Q: What does r²SCAN+rVV10 give for Ta5VS4 (space group Aem2) (no spin)?
A: The density is 10.26 g/cm³ and the cohesive energy is 6.76 eV/atom.

Task: estimate the DFT-r2SCAN result for sodium orthophosphate (Na3PO4) (space group I-42m, #121).
Answer: density 2.52 g/cm³, energy above competing phases 37 meV/atom and cohesive energy 4.58 eV/atom
Experimentally, Na3PO4 (P-421c) has a cohesive energy of 3550.7 kJ/mol (298 K).

Q: What does DFT-r2SCAN give for Al11Ni2Ti3 (space group I4/mmm, #139)?
A: The density is 3.95 g/cm³, the energy above competing phases is 8 meV/atom, the cohesive energy is 4.43 eV/atom and the states at Fermi level is 0.39 per eV per atom.

Task: estimate the r²SCAN+rVV10 result for BiHgO2I (space group Pnma).
Answer: density 7.69 g/cm³ and cohesive energy 2.89 eV/atom